Simulation summary

TaWRe (space group Amm2) | MACE-MPA-0 (machine-learned potential) | unit cell volume 195.5 Å³ | number of atoms in the cell 12
NaTl2CrF6 (space group Fm-3m, no. 225) | PBE+U | unit-cell volume 638.4 Å³ | number of atoms in the cell 40
InGa5B2P8 (space group R3m, no. 160) | r²SCAN | unit cell volume (hexagonal axes) 899.7 Å³ | number of formula units Z 3
TiWN2 (space group P-6m2, no. 187) | PBE | conventional cell volume (Z = 1) 40.10 Å³
ScHf2TiGe2 (space group P-4m2, no. 115) | r²SCAN | unit cell volume 112.0 Å³ | number of atoms in the cell 6
CaMnCl4 (space group I41/a, no. 88) | r2SCAN+U+rVV10 | cell volume V 573.8 Å³ | number of atoms in the cell 24
Cs2I3Br (space group C2/m, no. 12) | PBEsol | volume of the conventional unit cell 608.7 Å³ | number of formula units Z 2 | volume per atom 50.73 Å³
AuCu2Al (space group F-43m, no. 216) | PET-OMAD-S (machine-learned potential) | conventional cell volume (Z = 4) 216.3 Å³ | volume per atom 13.52 Å³
HfCrIr6 (space group P4/mmm) | PBEsol | unit-cell volume 114.4 Å³ | number of formula units Z 1
NiAu3 (space group P4/mmm, no. 123) | OFR2 | volume of the unit cell 61.75 Å³ | number of formula units Z 1 | volume per atom 15.44 Å³
isoferroplatinum (FePt3) | HSE06 (remark: not the ground state) | cell volume (4 atoms) 58.93 Å³ | volume per atom 14.73 Å³
Co4Rh (space group I4/m, no. 87) | r²SCAN | unit cell volume (Z = 2) 116.5 Å³
delta′-dititanium nitride (space group I41/amd, no. 141) | PBE | conventional cell volume (12 atoms) 153.2 Å³ | volume per atom 12.76 Å³
KUS3 (space group P63/mmc) | r²SCAN | volume of the conventional unit cell (20 atoms) 600.4 Å³ | volume per atom 30.02 Å³
CdHg4Te5 (space group I-4) | Stillinger-Weber (force field) | volume of the unit cell 675.2 Å³ | number of formula units Z 2
CuAu-I-type IrMn | PET-OMat-S (machine-learned potential) | volume of the conventional unit cell 26.55 Å³ | number of formula units Z 1